Computed values

Ba2V2OSe2F2 (I4/mmm, tetragonal); DFT-r2SCAN; energy separation to the next valence band of the same spin 0.16 eV
Ni5Sn (Cmmm), +1% biaxial strain in the (001) plane; DFT-r2SCAN; first-shell Ni bond distance (max.) 2.639 Å; (001) out-of-plane strain -1.365 %